[r2SCAN] MoLaO4Br in Pc (remark: signs depend on the cell's orientation): d33 (SHG) = 1.50 pm/V, d32 (SHG) = -1.41 pm/V, d31 (SHG) = -0.82 pm/V, d11 (SHG) = 0.11 pm/V, d12 (SHG) = 0.10 pm/V, d13 (SHG) = 0.03 pm/V
[r2SCAN] ZnCu2SiTeS3 in Cm (remark: signs depend on the cell's orientation): d31 (SHG) = 22.1 pm/V, d33 (SHG) = 17.3 pm/V, d13 (SHG) = 11.9 pm/V, d12 (SHG) = 5.21 pm/V, d11 (SHG) = 4.18 pm/V, d32 (SHG) = 3.21 pm/V
[r2SCAN] copper gallium aluminum sulfide (Cu2GaAlS4) in I-4 (remark: signs depend on the cell's orientation): d31 (SHG) = -2.72 pm/V, d14 (SHG) = 2.07 pm/V
[r2SCAN] MgZnSnF6 in P312 (remark: signs depend on the cell's orientation): d22 (SHG) = 0.09 pm/V
[r2SCAN] Hf3SiO8 in I-42m (remark: signs depend on the cell's orientation): d14 (SHG) = 2.55 pm/V
[r2SCAN] Al3AsSe3 in Cm (remark: signs depend on the cell's orientation): d11 (SHG) = 17.9 pm/V, d32 (SHG) = -11.1 pm/V, d13 (SHG) = -8.65 pm/V, d31 (SHG) = 7.45 pm/V, d33 (SHG) = 2.56 pm/V, d12 (SHG) = -2.17 pm/V
[r2SCAN] GaInZnTe3S in P1 (remark: signs depend on the cell's orientation): d11 (SHG) = 4.45 pm/V, d13 (SHG) = 2.64 pm/V, d31 (SHG) = -2.41 pm/V, d33 (SHG) = 1.88 pm/V
[r2SCAN] monoclinic Ga2S3 in Cc (remark: signs depend on the cell's orientation): d33 (SHG) = -18.6 pm/V, d31 (SHG) = 8.02 pm/V, d32 (SHG) = 5.81 pm/V, d13 (SHG) = -1.82 pm/V, d11 (SHG) = 0.16 pm/V, d12 (SHG) = -0.03 pm/V
[r2SCAN] Pb4Zr3TiO12 in P1 (remark: signs depend on the cell's orientation): d14 (SHG) = -0.77 pm/V, d23 (SHG) = -0.43 pm/V, d12 (SHG) = -0.27 pm/V, d13 (SHG) = -0.26 pm/V
[r2SCAN] zinc indium aluminum sulfide (ZnInAlS4) in I-4 (remark: signs depend on the cell's orientation): d14 (SHG) = 10.8 pm/V, d31 (SHG) = 2.37 pm/V
[r2SCAN] Ga2ZnSe3S in P1 (remark: signs depend on the cell's orientation): d14 (SHG) = -29.7 pm/V, d32 (SHG) = -2.84 pm/V, d23 (SHG) = -2.57 pm/V, d31 (SHG) = 2.31 pm/V, d13 (SHG) = -2.02 pm/V, d22 (SHG) = -1.89 pm/V
[r2SCAN] In3Ta3O12B2 in P-62m (remark: signs depend on the cell's orientation): d11 (SHG) = 1.03 pm/V
[r2SCAN] strontium lanthanum telluride (SrLa2Te4) in I-42d (remark: signs depend on the cell's orientation): d14 (SHG) = 12.9 pm/V
[r2SCAN] Zn2MoO7Te in P21 (remark: signs depend on the cell's orientation): d16 (SHG) = -0.93 pm/V, d14 (SHG) = 0.59 pm/V, d23 (SHG) = -0.42 pm/V, d22 (SHG) = -0.41 pm/V
[r2SCAN] V2MoO8 in Cmm2 (remark: signs depend on the cell's orientation): d32 (SHG) = 21.6 pm/V, d31 (SHG) = 21.1 pm/V, d33 (SHG) = 3.27 pm/V
[r2SCAN] barium strontium indium oxide (BaSr2In2O6) in I4mm (remark: signs depend on the cell's orientation): d33 (SHG) = 0.72 pm/V, d31 (SHG) = 0.65 pm/V